Simulation summary

PET-OMat-S (machine-learned potential) gives Ni6TaSi (P4/mmm) a cell volume (Z = 1) of 92.27 Å³ and a volume per atom of 11.53 Å³. CHGNet 0.3.0 (machine-learned potential) gives CuGe3Te4 (Cmmm) a cell volume V (16 atoms) of 406.6 Å³. r2SCAN meta-GGA gives Cu2Hf (P6/mmm) a unit-cell volume of 44.41 Å³ and a number of formula units Z of 1. r2SCAN+D3(BJ) predicts that CdCl2 (cadmium(II) chloride) (P-4m2) has a volume of the unit cell of 83.99 Å³ and a number of atoms in the cell of 3. vdW-DF-C09 gives B11 AgTi a cell volume (Z = 2) of 66.93 Å³. CHGNet 0.3.0 (machine-learned potential) gives ZnCoO2 (P1) a conventional cell volume of 98.90 Å³ and a number of formula units Z of 2. HSE06 hybrid DFT predicts that MoKCs2BrCl5 (I4mm) has a unit-cell volume of 668.6 Å³ and a number of atoms in the cell of 20. GGA-PBEsol gives SrCa5O6 (C2/m) a volume of the conventional unit cell of 338.2 Å³ and a number of atoms in the cell of 24. SevenNet-l3i5 (machine-learned potential) gives zinc-blende SiSn a volume of the unit cell of 223.6 Å³ and a number of formula units Z of 4. r2SCAN meta-GGA predicts that RbNaTe (P63/mmc) has a unit cell volume of 225.9 Å³ and a number of formula units Z of 2. r2SCAN meta-GGA gives Sn2ZrPb3O9 (Pmm2) a cell volume (Z = 1) of 210.4 Å³ and a volume per atom of 14.03 Å³. MACE-MPA-0 (machine-learned potential) gives NiPt2Ta (Pmmn) a conventional cell volume (8 atoms) of 117.9 Å³ and a volume per atom of 14.74 Å³.